First-principles data

Within HSE06+D3(BJ), La2OS2 (P4/nmm, #129) is found to have a volume of the unit cell of 231.6 Å³ and a number of atoms in the cell of 10.

Within PET-OMat-S (machine-learned potential), NaLiNb2O6 (R3, #146) is found to have a cell volume V (hexagonal axes) of 377.2 Å³ and a number of formula units Z of 3.

In2PAs (R3m, #160) was studied in PET-OMat-S (machine-learned potential), where its unit cell volume (hexagonal axes) equals 672.5 Å³, its number of formula units Z equals 6 and its volume per atom equals 28.02 Å³.

Y7In3N2 (I4/mmm, #139) was studied in DFT (r2SCAN), where its volume of the unit cell equals 580.3 Å³ and its number of atoms in the cell equals 24.

Within MS0, B2NP (R3m, #160) is found to have a cell volume (hexagonal axes, Z = 6) of 209.4 Å³.

Within DFT-PBE, BaCaP2S6 (P-1, #2) is found to have a unit cell volume of 501.4 Å³ and a number of formula units Z of 2.

Within DFT (r2SCAN), MnP-type FeP (Pnma) is found to have a volume of the unit cell of 90.70 Å³, a number of atoms in the cell of 8 and a volume per atom of 11.34 Å³.

Within revPBE, MgGeO3 ilmenite is found to have a volume of the conventional unit cell (hexagonal axes, 30 atoms) of 316.0 Å³.

Within DFT-PBEsol, InGa3PSb3 (Amm2, #38) is found to have a unit cell volume of 443.0 Å³ and a number of atoms in the cell of 16.

Within r2SCAN+rVV10, InOF (Pmmn, #59) is found to have a cell volume V (6 atoms) of 76.44 Å³ and a volume per atom of 12.74 Å³.

CoPt3Ni3 (Cm) was studied in DFT (r2SCAN), where its cell volume V (14 atoms) equals 182.2 Å³.

ZrTi2S (Cmcm, #63) was studied in DFT (r2SCAN), where its unit cell volume equals 261.9 Å³ and its number of formula units Z equals 4.

MnFePd3Ni3 (Amm2, #38) was studied in DFT-PBE, where its cell volume (Z = 2) equals 210.3 Å³.

Within DFT (r2SCAN), K3Cl7 (C2/m, #12) is found to have a cell volume (20 atoms) of 649.8 Å³.

Within DFT (r2SCAN), TaAu3 (P-6m2, #187) is found to have a conventional cell volume of 70.63 Å³ and a number of formula units Z of 1.

Within DFT (r2SCAN), Cu3ZnO4 (Pm, #6) is found to have a unit-cell volume of 244.8 Å³, a number of formula units Z of 3 and a volume per atom of 10.20 Å³.